DFT results

BaPd₅Au₇ (space group Imm2) | r2SCAN | unscreened Drude plasma energy 3.97 eV | unscreened plasma energy (minimum over polarisation directions) 3.72 eV | plasmonic quality factor −ε_1/ε_2 at 633 nm 0.30 | total solar absorptance of an opaque surface 39 % | T_vis of a 10 nm film 32 % | width of the energy range where the principal components of Re ε differ in sign 0.00 eV
NiSeS (space group P3m1) | r2SCAN+rVV10 | unscreened Drude plasma energy 4.09 eV | lowest plasmon frequency 6.30 eV | plasmonic quality factor −ε_1/ε_2 at 633 nm 0.17 | total solar absorptance of an opaque surface 40 % | T_vis of a 10 nm film 19 % | width of the energy range where the principal components of Re ε differ in sign 0.00 eV
Hf2Zr3Zn (space group P4/mmm) | r2SCAN | unscreened Drude plasma energy 4.21 eV | unscreened plasma energy (minimum over polarisation directions) 3.44 eV | lowest plasmon frequency 16.39 eV | plasmonic quality factor −ε_1/ε_2 at 633 nm 0.26 | total solar absorptance of an opaque surface 40 % | T_vis of a 10 nm film 26 %
LuAu2 (space group I4/mmm) | r2SCAN | unscreened Drude plasma energy 5.22 eV | lowest plasmon frequency 11.25 eV | total solar absorptance of an opaque surface 47 % | T_vis of a 10 nm film 22 % | width of the energy range where the principal components of Re ε differ in sign 0.00 eV | average interband dielectric loss factor ε″ over the 800–2500 nm band 10